Calculated properties

DFT-r2SCAN gives HfZr2IrAu2Al3 (space group Amm2) a principal EFG component V_zz at the Hf site of -10.5 ×10²¹ V/m², a Hf quadrupolar coupling magnitude of 858 MHz, a highest-frequency Hf NQR line of 182 MHz, a principal EFG component V_zz at the Zr site of -4.69 ×10²¹ V/m² and an electric field gradient asymmetry η at the zirconium nucleus of 0.58.

r²SCAN+U predicts that mozartite CaMnSiO4(OH) has a principal EFG component V_zz at the Si site of 2.52 ×10²¹ V/m² and an electric field gradient asymmetry η at the silicon nucleus of 0.12.